First-principles data

amorphous germanium-arsenic-antimony-tellurium (7 at.% Ge, 7 at.% As, 23 at.% Sb and 63 at.% Te); r2SCAN+rVV10 (remark: a learned potential made the glass); harmonic cV at 100 K 0.174 kJ/(kg K); harmonic cV at 150 K 0.192 kJ/(kg K); harmonic cV at 200 K 0.199 kJ/(kg K); harmonic cV at 250 K 0.203 kJ/(kg K); harmonic cV at 300 K 0.205 kJ/(kg K); harmonic cV at 400 K 0.207 kJ/(kg K)
amorphous Hf24.5Zr6.1Al3.6Si1.8O51.1N12.8; r2SCAN+rVV10 (remark: a learned potential made the glass); harmonic cV at 500 K 0.362 kJ/(kg K); harmonic cV at 600 K 0.375 kJ/(kg K)
amorphous arsenic-tellurium-selenium (43 at.% As, 32 at.% Te and 25 at.% Se); r2SCAN+rVV10 (remark: a learned potential made the glass); harmonic cV at 100 K 0.200 kJ/(kg K); harmonic cV at 150 K 0.232 kJ/(kg K); harmonic cV at 200 K 0.246 kJ/(kg K); harmonic cV at 250 K 0.254 kJ/(kg K); harmonic cV at 300 K 0.258 kJ/(kg K); harmonic cV at 400 K 0.263 kJ/(kg K)
amorphous silicon-tellurium-selenium (12 at.% Si, 80 at.% Te and 8 at.% Se); r2SCAN+rVV10 (remark: a learned potential made the glass); harmonic cV at 100 K 0.173 kJ/(kg K); harmonic cV at 150 K 0.193 kJ/(kg K); harmonic cV at 200 K 0.204 kJ/(kg K); harmonic cV at 250 K 0.210 kJ/(kg K); harmonic cV at 300 K 0.213 kJ/(kg K); harmonic cV at 400 K 0.217 kJ/(kg K)
amorphous Al18.2Si13.5Ba7O61.3; r2SCAN+rVV10 (remark: a learned potential made the glass); harmonic cV at 100 K 0.228 kJ/(kg K); harmonic cV at 150 K 0.341 kJ/(kg K); harmonic cV at 200 K 0.436 kJ/(kg K); harmonic cV at 250 K 0.514 kJ/(kg K); harmonic cV at 300 K 0.578 kJ/(kg K); harmonic cV at 400 K 0.671 kJ/(kg K)
amorphous cobalt-iron-boron (63 at.% Co, 19 at.% Fe and 18 at.% B); r2SCAN (remark: a learned potential made the glass); harmonic cV at 500 K 0.475 kJ/(kg K); harmonic cV at 600 K 0.483 kJ/(kg K)
amorphous Ga94Hf6 oxide; r2SCAN+rVV10 (remark: a learned potential made the glass); harmonic cV at 100 K 0.188 kJ/(kg K); harmonic cV at 150 K 0.285 kJ/(kg K); harmonic cV at 200 K 0.361 kJ/(kg K); harmonic cV at 250 K 0.420 kJ/(kg K); harmonic cV at 300 K 0.464 kJ/(kg K); harmonic cV at 400 K 0.521 kJ/(kg K)
amorphous Bi58Pb42 oxide; r2SCAN+rVV10 (remark: a learned potential made the glass); harmonic cV at 100 K 0.129 kJ/(kg K); harmonic cV at 150 K 0.164 kJ/(kg K); harmonic cV at 200 K 0.188 kJ/(kg K); harmonic cV at 250 K 0.204 kJ/(kg K); harmonic cV at 300 K 0.215 kJ/(kg K); harmonic cV at 400 K 0.228 kJ/(kg K)
amorphous Si18.2B8Y6.5Al3.6O63.6; r2SCAN+rVV10 (remark: a learned potential made the glass); harmonic cV at 100 K 0.254 kJ/(kg K); harmonic cV at 150 K 0.387 kJ/(kg K); harmonic cV at 200 K 0.497 kJ/(kg K); harmonic cV at 250 K 0.589 kJ/(kg K); harmonic cV at 300 K 0.665 kJ/(kg K); harmonic cV at 400 K 0.780 kJ/(kg K)
amorphous Si22.5Ca21.6O34.1N21.8; r2SCAN+rVV10 (remark: a learned potential made the glass); harmonic cV at 100 K 0.268 kJ/(kg K); harmonic cV at 150 K 0.420 kJ/(kg K); harmonic cV at 200 K 0.541 kJ/(kg K); harmonic cV at 250 K 0.637 kJ/(kg K); harmonic cV at 300 K 0.713 kJ/(kg K); harmonic cV at 400 K 0.821 kJ/(kg K)
amorphous iron-phosphorus (82 at.% Fe and 18 at.% P); r2SCAN (remark: a learned potential made the glass; some cells are partly ordered); harmonic cV at 500 K 0.468 kJ/(kg K); harmonic cV at 600 K 0.473 kJ/(kg K)
amorphous cobalt-iron-phosphorus (75 at.% Co, 12 at.% Fe and 13 at.% P); r2SCAN (remark: a learned potential made the glass; some cells are partly ordered); harmonic cV at 500 K 0.439 kJ/(kg K); harmonic cV at 600 K 0.443 kJ/(kg K)
amorphous Al21.8Ti10.7Hf4.4O63; r2SCAN+rVV10 (remark: a learned potential made the glass); harmonic cV at 100 K 0.190 kJ/(kg K); harmonic cV at 150 K 0.318 kJ/(kg K); harmonic cV at 200 K 0.429 kJ/(kg K); harmonic cV at 250 K 0.518 kJ/(kg K); harmonic cV at 300 K 0.586 kJ/(kg K); harmonic cV at 400 K 0.678 kJ/(kg K)
amorphous Ge22Te55Se23; r2SCAN+rVV10 (remark: a learned potential made the glass); harmonic cV at 100 K 0.183 kJ/(kg K); harmonic cV at 150 K 0.209 kJ/(kg K); harmonic cV at 200 K 0.221 kJ/(kg K); harmonic cV at 250 K 0.227 kJ/(kg K); harmonic cV at 300 K 0.230 kJ/(kg K); harmonic cV at 400 K 0.234 kJ/(kg K)
amorphous germanium-antimony-tellurium (8 at.% Ge, 9 at.% Sb and 83 at.% Te); r2SCAN+rVV10 (remark: a learned potential made the glass); harmonic cV at 500 K 0.202 kJ/(kg K); harmonic cV at 600 K 0.202 kJ/(kg K)
amorphous Sn44Al30Si14In12 oxide; r2SCAN+rVV10 (remark: a learned potential made the glass); harmonic cV at 100 K 0.173 kJ/(kg K); harmonic cV at 150 K 0.269 kJ/(kg K); harmonic cV at 200 K 0.348 kJ/(kg K); harmonic cV at 250 K 0.410 kJ/(kg K); harmonic cV at 300 K 0.457 kJ/(kg K); harmonic cV at 400 K 0.521 kJ/(kg K)